Simulation summary

We ran MACE-MPA-0 (machine-learned potential) on WO3 (P-42_1m) ((001)-plane biaxial strain: +0.75%) (remark: doubtful) and found that its total energy per atom referenced to zero strain is 0.906 meV/atom and its ⟨σ_∥⟩ (tension positive) is 1.307 GPa.
When Zr2Pd2Au (Cmcm) is calculated with r2SCAN, from the optical spectrum, the Drude plasma energy ħω_p is 3.38 eV.
We ran r²SCAN on Zr5Co2Pd (I4/mcm) and found that its N_4d(E_F) of Zr in states/(eV·Zr atom) is 0.79, its N_3d(E_F) of Co in states/(eV·Co atom) is 0.57 and its N_4d(E_F) of Pd in states/(eV·Pd atom) is 0.16.
When half-Heusler HfCoBi (F-43m) is calculated with r²SCAN, the bandgap pressure coefficient α_P is 8.5 meV/GPa, the computed V(dE_g/dV) is -1.15 eV, the computed derivative of the smallest direct gap with respect to ln V is -7.40 eV and the bulk modulus is 136 GPa.
When hole carriers in BiSb3Te3S3 (Cm) is calculated with HSE06 + SOC, the Seebeck coefficient at 600 K and a carrier concentration of 1e+18 cm⁻³ is 252 μV K⁻¹, the Seebeck coefficient at 600 K and a carrier concentration of 1e+19 cm⁻³ is 202 μV K⁻¹ and the Seebeck coefficient at 600 K and a carrier concentration of 1e+20 cm⁻³ is 118 μV K⁻¹.
We ran r²SCAN on TiPd2Ag (P4/mmm) and found that its K_0 is 159 GPa.
We ran r²SCAN on BaSn2O3 (C2/c) and found that its B/G is 2.37, its longitudinal wave velocity is 3.49 km s⁻¹, its transverse acoustic velocity is 1.81 km s⁻¹, its average sound velocity is 2.03 km s⁻¹, its Debye temperature (Θ_D) is 219 K and its κ_ph,min is 0.52 W/mK.
We ran HSE06 + SOC on hole carriers in Ba2Mg2Sb3 (C2/m) and found that its (PF/τ)_max (300 K) is 7.1 ×10¹⁰ W/(m K² s), its (PF/τ)_max (600 K) is 12 ×10¹⁰ W/(m K² s) and its (PF/τ)_max (900 K) is 16 ×10¹⁰ W/(m K² s).
When CuAl7 (Pmmm) is calculated with r²SCAN, the electron-phonon resistivity at 300 K is 4.1 micro-ohm cm.
When Sc2V2O7 (C2/m) is calculated with r2SCAN+U shifted to the HSE06 gap, the RI at 589 nm (vibration direction 18° from a) is 0.06, the refractive index n for 589 nm light polarised at 28° to the c axis is 2.06 and the RI at 589 nm (along b) is 2.11.
When La15Cu16ScO48 (R3) is calculated with r2SCAN+U, the modulus of elasticity in shear is 80 GPa and the Young's modulus is 207 GPa.
When YBiSe3 (R3m) (calculated at 300 K) is calculated with r2SCAN+rVV10, the lattice thermal conductivity along the a axis is 3.9 W/mK, the b-axis lattice thermal conductivity is 3.9 W/mK and the c-axis lattice thermal conductivity is 1.2 W/mK.
When RbBaUBr6 (P-31c) is calculated with r2SCAN+U, the ⟨V_Bader⟩(Rb) is 30.8 Å³, the ⟨V_Bader⟩(Ba) is 29.2 Å³, the ⟨V_Bader⟩(U) is 22.9 Å³ and the ⟨V_Bader⟩(Br) is 46.4 Å³.
We ran PBEsol on CsK4CuO2S (P4/mmm) (remark: doubtful) and found that its static dielectric constant is 10.2.
We ran r2SCAN+rVV10 on Pb27.3O54.5Ga18.2 glass (remark: a learned potential made the glass) and found that its density ρ is 7.23 g/cm³.
We ran r²SCAN on VP4 (C2/c) ((100)-plane biaxial strain: +1.5%) and found that its density of states within about 0.2 eV of the Fermi energy is 0.478 states/eV per atom, its total energy per atom referenced to zero strain is 5.142 meV/atom and its ⟨σ_∥⟩ (tension positive) is 3.417 GPa.
When Pb7V4O8F18 (P21/c) is calculated with r²SCAN, the computed E_g^dir is 2.62 eV and the computed energy gap including spin-orbit interaction is 2.58 eV.
When ThAgPO (P4/nmm) is calculated with r²SCAN, the Th root mean square displacement (1D RMSD) at 298 K is 0.068 angstrom, the Ag root mean square displacement (1D RMSD) at 298 K is 0.104 angstrom, the P root mean square displacement (1D RMSD) at 298 K is 0.079 angstrom and the O root mean square displacement (1D RMSD) at 298 K is 0.078 angstrom.
When hexagonal Ti2InN (0001) on tetragonal TeO2 (100) is calculated with r2SCAN+rVV10 with HSE06 band edges (remark: this method failed a lab check: a barrier's change between two metals on one substrate), the n-type Schottky barrier height is 1.71 eV and the p-type Schottky barrier height is 2.41 eV.
When Sc2GaC (P63/mmc) is calculated with r²SCAN, the intensity reflection coefficient at 450 nm is 41 %, the intensity reflection coefficient at 550 nm is 50 %, the intensity reflection coefficient at 633 nm is 55 % and the intensity reflection coefficient at 650 nm is 56 %.
When RhAl3 (P6_3/mmc) is calculated with PBEsol (remark: doubtful: two programs disagree under PBEsol), the refractive index at 193 nm is 1.326.
When Na3Tl2Br5 (C2/m) is calculated with r²SCAN, the mean Na–neighbor distance (5 nearest neighbors) is 2.936 angstrom.
We ran r2SCAN+rVV10 on KNa(SH)2 (C2/m) and found that its energy above hull (E_hull) is 10 meV/atom, its cohesion energy is 3.01 eV atom⁻¹ and its density ρ is 1.86 g/cm³.
We ran r2SCAN+U on NaNiRuO4 (Pmc2_1) and found that its largest site-resolved magnetic moment is 1.56 μ_B, its volume magnetization μ_0M is 0.16 T, its Fermi-level spin polarization magnitude is 36 % and its min(E_non-FM) − E_FM is -101 meV per magnetic atom.